When Li$_{6}$Eu$_{5}$Sn$_{9}$ in No. 63 is calculated with r2SCAN, the electronic density of states at the Fermi level N(E$_{F}$) is 0.34 per eV per atom. We ran r²SCAN+rVV10 on C$_{11}$H$_{12}$ClNO$_{4}$ in No. 2 and found that its C$_{45}$ is 1.0 GPa, its C$_{46}$ is -1.0 GPa and its C$_{56}$ is -2.4 GPa. When Ti2CrAg in P4/mmm is calculated with SOGGA, the D(E) averaged from about 0.4 eV below to about 0.4 eV above E$_{F}$ is 0.943 states/eV per atom, the modulus of rigidity (Hill average) is 41.08 GPa, the Young's modulus E in the Hill approximation is 112.7 GPa, the elastic stiffness coefficient c$_{11}$ is 243.2 GPa, the elastic stiffness coefficient c$_{12}$ is 98.31 GPa and the elastic stiffness coefficient c$_{13}$ is 122.6 GPa. When In5P3As2 in I-4m2 is calculated with r2SCAN, the lowest q = 0 optical phonon frequency ν$_{opt}$ (minus sign if imaginary) is 47.00 cm⁻¹, the Tr(κ$_{L}$)/3 at 300 K is 34.46 W/m-K, the κ$_{ph}$(300 K) perpendicular to the c axis is 38.34 W/m-K and the directionally averaged lattice thermal conductivity at 300 K without isotope scattering is 34.56 W/m-K. We ran r2SCAN on Ti$_{2}$Ta$_{3}$Mo$_{4}$ in No. 164 and found that its CIELAB lightness L* is 79, its CIE a* is 1, its CIELAB b* is 1 and its chroma (C*$_{ab}$) is 1. When HfIrSn (10-10) in No. 189 (Hf-terminated, with Ir beneath) is calculated with r2SCAN, the half the trace of the surface stress tensor (tensile positive) is 2.0 N/m. We ran r²SCAN+U on V$_{2}$Si$_{2}$O$_{7}$ in No. 2 (at 300 K) and found that its heat-carrier mean free path (median) is 28 nm, its median group velocity v$_{g}$ of the heat carriers is 4.1 km s⁻¹ and its thermal-conductivity-weighted median phonon lifetime is 5.8 ps. When a missing F atom in SrTaF$_{7}$ in No. 11 (site 2e at 0.65 0.25 0.05) is calculated with r²SCAN with HSE06 band edges (remark: further charges may be stable), the full width at half maximum of the emission band at 300 K for hole capture at charge 0 is 0.83 eV. We ran r²SCAN+rVV10 on C$_{12}$H$_{8}$BrF$_{3}$N$_{2}$O$_{3}$ in No. 2 and found that its cell volume per atom is 10 A^3/atom. When RbGdO$_{2}$ (11-20) in No. 166 (5.3 Å film) is calculated with r2SCAN, the max. atomic spin moment m$_{s}$ is 6.920 μ_B. We ran r²SCAN and r²SCAN+rVV10 on P2TeS6 in R3 (remark: signs depend on the cell's orientation) and found that its Pockels coefficient r$_{33}$ is -3.72 pm/V, its Pockels coefficient r$_{22}$ is 3.60 pm/V, its Pockels coefficient r$_{41}$ is 3.33 pm/V, its Pockels coefficient r$_{51}$ is -0.13 pm/V, its Pockels coefficient r$_{11}$ is -0.11 pm/V and its Pockels coefficient r$_{13}$ is -0.07 pm/V. We ran HSE06 with spin–orbit coupling on Nb$_{2}$Ru$_{3}$Ge$_{2}$ in No. 160 and found that its undoped Seebeck coefficient at 600 K in the density-of-states scattering model is -493 uV/K and its undoped Seebeck coefficient at 900 K in the density-of-states scattering model is -350 uV/K. We ran MS1 on a neutral Hf vacancy (site 2 of 2) in Hf2GaC in R3m (28-atom cell) and found that its D(E) averaged from about 0.4 eV below to about 0.4 eV above E$_{F}$ is 0.425 states/eV per atom. When ZrInAl$_{2}$ in No. 119 is calculated with PBEsol (remark: without LO-TO splitting), the highest Γ-point phonon frequency is 310 cm⁻¹. We ran r²SCAN+rVV10 and r²SCAN on RbBiS$_{2}$ in No. 166 and found that its electron Fröhlich coupling constant is 1.60, its E$_{b}$ (electron polaron) is 41 meV, its electron polaron mass is 0.38 m₀ and its effective LO phonon energy ħω_LO is 26 meV. When Sr$_{3}$In$_{2}$As$_{4}$ in No. 58 is calculated with r²SCAN+rVV10 (remark: without LO-TO splitting), the highest Γ-point phonon frequency is 221 cm⁻¹. When TiZn$_{2}$Sn in No. 123 is calculated with LAK, the D(E) averaged from about 0.2 eV below to about 0.2 eV above E$_{F}$ is 0.308 states/eV per atom and the average band velocity magnitude at E$_{F}$ is 6.286 10⁵ m/s. We ran WC on GeSi2 in P3m1 (-2.4% uniaxial strain along [0001]) and found that its strain energy is 6.414 meV atom⁻¹ and its σ$_{uniaxial}$ (tensile > 0) is -4.067 GPa. When YNi10Si2 in P4/nmm is calculated with r2SCAN, the E$_{form}$ is -0.4 eV atom⁻¹. We ran r2SCAN on Y$_{2}$Pd$_{5}$Cu in No. 55 and found that its abs. cross section per particle volume (small sphere in water, 400–700 nm) is 9.7 μm²/μm³ and its abs. cross section per particle volume (small sphere in water, 700–1350 nm) is 2.6 μm²/μm³. We ran r²SCAN+rVV10 on Sn2Ge4Te7 in R-3m and found that its C$_{11}$ is 68.6 GPa, its C$_{12}$ is 30.1 GPa, its C$_{13}$ is 26.7 GPa, its C$_{33}$ is 36.1 GPa and its C$_{14}$ is 6.3 GPa. When Fr$_{2}$BiCuBr$_{6}$ in No. 225 is calculated with HSE06, the calculated E$_{g}$ (direct) is 2.81 eV, the bandgap calculated with spin–orbit coupling (SOC) is 1.34 eV and the calculated minimum direct band gap with spin-orbit coupling is 1.91 eV. When Cs$_{3}$RbI$_{4}$ in No. 229 is calculated with rev-vdW-DF2, the E$_{form}$ is -1.9 eV atom⁻¹. When Ag$_{2}$HgSiTeS$_{3}$ in No. 8 is calculated with r²SCAN+rVV10, the mass-specific isochoric heat capacity at 298 K is 0.273 J/g·K.